Computed values

Be1 Br10 Sc6 [P-1, no. 2] by r2SCAN+rVV10 => convex hull distance ΔE_hull 8 meV/atom, crystal binding energy relative to isolated atoms 4.19 eV/atom, crystallographic density Dx 4.09 g/cm3
F6 K2 Os1 [P-3m1, no. 164] by r2SCAN meta-GGA => convex hull distance ΔE_hull 0.0 meV/atom, crystal binding energy relative to isolated atoms 4.20 eV/atom, crystallographic density Dx 4.79 g/cm3, formation energy per atom including spin-orbit coupling -2.519 eV/atom
K2TiSb2S6 [C2/m] by r2SCAN+rVV10 => convex hull distance ΔE_hull 27 meV/atom, crystal binding energy relative to isolated atoms 3.82 eV/atom, crystallographic density Dx 3.33 g/cm3, formation energy per atom including spin-orbit coupling -1.013 eV/atom
C6H12O4 [P2/c, no. 13] by r2SCAN+rVV10 => convex hull distance ΔE_hull 382 meV/atom, crystal binding energy relative to isolated atoms 4.15 eV/atom, crystallographic density Dx 1.43 g/cm3
C8H8F6N2O4S2 [Cc] by r2SCAN+rVV10 => convex hull distance ΔE_hull 326 meV/atom, crystal binding energy relative to isolated atoms 4.46 eV/atom, crystallographic density Dx 1.93 g/cm3
Ba2MgB2S6 [C2/m] by r2SCAN meta-GGA => convex hull distance ΔE_hull 38 meV/atom, crystal binding energy relative to isolated atoms 4.73 eV/atom, crystallographic density Dx 3.41 g/cm3
Co1 H2 Na2 O6 P2 [P212121, no. 19] by r2SCAN+U => convex hull distance ΔE_hull 12 meV/atom, crystallographic density Dx 2.97 g/cm3
C24H34Cl2N4NiO4P2S4 [P-1, no. 2] by r2SCAN+rVV10 => convex hull distance ΔE_hull 208 meV/atom, crystal binding energy relative to isolated atoms 4.54 eV/atom, crystallographic density Dx 1.57 g/cm3
H7 K2 Mo1 [C2/c, no. 15] by r2SCAN meta-GGA => convex hull distance ΔE_hull 4 meV/atom, crystal binding energy relative to isolated atoms 2.57 eV/atom, crystallographic density Dx 2.74 g/cm3
Be2 O10 P3 Rb1 [C2/c, no. 15] by r2SCAN meta-GGA => convex hull distance ΔE_hull 0.0 meV/atom, crystal binding energy relative to isolated atoms 5.55 eV/atom, crystallographic density Dx 2.80 g/cm3
As1 Cl1 F3 Tl1 [P-1, no. 2] by r2SCAN meta-GGA => convex hull distance ΔE_hull 0.0 meV/atom, crystal binding energy relative to isolated atoms 3.39 eV/atom, crystallographic density Dx 4.88 g/cm3, formation energy per atom including spin-orbit coupling -1.874 eV/atom
C20H16Cl2N4O8Pt [P-1, no. 2] by r2SCAN+rVV10 => convex hull distance ΔE_hull 545 meV/atom, crystal binding energy relative to isolated atoms 4.81 eV/atom, crystallographic density Dx 2.31 g/cm3, formation energy per atom including spin-orbit coupling -0.054 eV/atom
SrPuO3 [Pnma] by r2SCAN meta-GGA => convex hull distance ΔE_hull 22 meV/atom, crystal binding energy relative to isolated atoms 6.05 eV/atom, crystallographic density Dx 8.04 g/cm3, formation energy per atom including spin-orbit coupling -3.372 eV/atom
Ag2 F7 Hg2 Rb1 [Immm, no. 71] by r2SCAN meta-GGA => convex hull distance ΔE_hull 55 meV/atom, crystal binding energy relative to isolated atoms 2.77 eV/atom, crystallographic density Dx 6.64 g/cm3, formation energy per atom including spin-orbit coupling -1.629 eV/atom
KTlPuBr6 [P-31c] by r2SCAN+U => convex hull distance ΔE_hull 41 meV/atom, crystallographic density Dx 4.46 g/cm3
C2 Ca1 Hg1 O6 [R-3, no. 148] by r2SCAN meta-GGA => convex hull distance ΔE_hull 0.0 meV/atom, crystal binding energy relative to isolated atoms 5.21 eV/atom, crystallographic density Dx 4.88 g/cm3, formation energy per atom including spin-orbit coupling -1.725 eV/atom
Cl1 H4 P1 [P4/nmm, no. 129] by r2SCAN+rVV10 => convex hull distance ΔE_hull 0.0 meV/atom, crystal binding energy relative to isolated atoms 2.69 eV/atom, crystallographic density Dx 1.72 g/cm3
As2 Cl9 K1 Rb2 [P321, no. 150] by r2SCAN+rVV10 => convex hull distance ΔE_hull 1 meV/atom, crystal binding energy relative to isolated atoms 3.00 eV/atom, crystallographic density Dx 2.94 g/cm3
Cl5 F1 Sn1 Tl2 [I4mm, no. 107] by r2SCAN+rVV10 => convex hull distance ΔE_hull 20 meV/atom, crystal binding energy relative to isolated atoms 3.22 eV/atom, crystallographic density Dx 5.19 g/cm3, formation energy per atom including spin-orbit coupling -1.441 eV/atom
Ba2 Fe1 Te3 [Pnma, no. 62] by r2SCAN+rVV10 => convex hull distance ΔE_hull 46 meV/atom, crystal binding energy relative to isolated atoms 4.21 eV/atom, crystallographic density Dx 5.57 g/cm3, formation energy per atom including spin-orbit coupling -1.390 eV/atom
Ag1 Br5 [P21/m, no. 11] by r2SCAN+rVV10 => convex hull distance ΔE_hull 126 meV/atom, crystal binding energy relative to isolated atoms 1.79 eV/atom, crystallographic density Dx 4.11 g/cm3
Cl1 Cs1 O2 Rb1 [Cm, no. 8] by r2SCAN+rVV10 => convex hull distance ΔE_hull 28 meV/atom, crystal binding energy relative to isolated atoms 3.23 eV/atom, crystallographic density Dx 3.34 g/cm3
CsTlSeO4 [I-4] by r2SCAN+rVV10 => convex hull distance ΔE_hull 107 meV/atom, crystal binding energy relative to isolated atoms 3.63 eV/atom, crystallographic density Dx 4.20 g/cm3, formation energy per atom including spin-orbit coupling -1.143 eV/atom
Ag1 Cs1 Mg1 Te2 [I-4m2, no. 119] by r2SCAN+rVV10 => convex hull distance ΔE_hull 0.0 meV/atom, crystal binding energy relative to isolated atoms 3.10 eV/atom, crystallographic density Dx 5.26 g/cm3, formation energy per atom including spin-orbit coupling -0.938 eV/atom